Calculated properties

Q: What does HSE06 give for InPO4·H2O (P-1)?
A: The theoretical min. direct gap is 5.68 eV and the theoretical fundamental gap including spin–orbit effects is 5.54 eV.

Task: estimate the HSE06 result for Sr<sub>2</sub>HgBiP (strontium mercury bismuth phosphide) (P2<sub>1</sub>/m, #11).
Answer: theoretical min. direct gap 0.20 eV, theoretical fundamental gap including spin–orbit effects 0.13 eV and theoretical spin-orbit-corrected direct band-gap energy 0.13 eV

Task: estimate the HSE06 result for BaGa<sub>2</sub>O<sub>4</sub> (barium gallium oxide) (P6<sub>3</sub>, #173).
Answer: theoretical min. direct gap 4.84 eV

Task: estimate the HSE06 result for C<sub>8</sub>H<sub>5</sub>F<sub>2</sub>N<sub>3</sub>S (P2<sub>1</sub>/c, #14).
Answer: theoretical min. direct gap 3.59 eV and theoretical fundamental gap including spin–orbit effects 3.59 eV